Computed values

At the r2SCAN level, TlAgHfTe3 in P21/m shows a clamped-ion dielectric permittivity ε(∞) of 11.68, a frequency of the lowest-lying optical mode of 26 1/cm, a top of the phonon spectrum at Γ with the LO–TO correction applied of 177 1/cm, a refractive index for light polarised along the slowest principal axis of 3.71 and an average Tl BEC of 2.52 e. According to r2SCAN, orthorhombic LiNdTi2O6 in Pmc2_1 has a clamped-ion dielectric permittivity ε(∞) of 5.15, a frequency of the lowest-lying optical mode of 123 1/cm, a top of the phonon spectrum at Γ with the LO–TO correction applied of 871 1/cm, a refractive index for light polarised along the slowest principal axis of 2.31 and a maximum principal-axis Born charge Z* for Ti of 6.28 e. At the r2SCAN level, tetragonal AgZnPO4 (silver zinc phosphate) in I-4 shows a clamped-ion dielectric permittivity ε(∞) of 3.06, a lowest optical phonon frequency at Γ of 58 1/cm, a top of the phonon spectrum at Γ with the LO–TO correction applied of 1098 1/cm and an average frequency of the IR-active modes of 111 1/cm. At the r2SCAN level, tetragonal CsAgTe in P4/nmm shows a clamped-ion dielectric permittivity ε(∞) of 6.00. At the r2SCAN level, trigonal K2Na(BF4)3 in P-3c1 shows a clamped-ion dielectric permittivity ε(∞) of 1.73. According to r2SCAN, rhombohedral RbPd2Se3 in R-3m has a clamped-ion dielectric permittivity ε(∞) of 10.35. At the r2SCAN level, K3MgF5 in P4/mmm shows a clamped-ion dielectric permittivity ε(∞) of 1.95, a frequency of the lowest-lying optical mode of 68 1/cm, a top of the phonon spectrum at Γ with the LO–TO correction applied of 565 1/cm and a polar coupling factor 1/ε(∞) − 1/ε(0) of 0.352. At the r2SCAN level, tetragonal RbReO4 (rubidium perrhenate) in I4_1/amd shows a clamped-ion dielectric permittivity ε(∞) of 2.29, a lowest optical phonon frequency at Γ of 21 1/cm and a top of the phonon spectrum at Γ with the LO–TO correction applied of 1006 1/cm. According to r2SCAN, rhombohedral Rb2Sn2O3 in R-3m has a clamped-ion dielectric permittivity ε(∞) of 4.44, a lowest optical phonon frequency at Γ of 59 1/cm and a top of the phonon spectrum at Γ with the LO–TO correction applied of 730 1/cm. According to r2SCAN, low-temperature monoclinic bismuth(III) phosphate has a clamped-ion dielectric permittivity ε(∞) of 4.17, a lowest optical phonon frequency at Γ of 52 1/cm and a top of the phonon spectrum at Γ with the LO–TO correction applied of 1155 1/cm. According to r2SCAN, hexagonal SrZrN2 in P6_3/mmc has a clamped-ion dielectric permittivity ε(∞) of 8.72. According to r2SCAN, tetragonal LaBiO2Te in I4_1/amd has a clamped-ion dielectric permittivity ε(∞) of 8.25.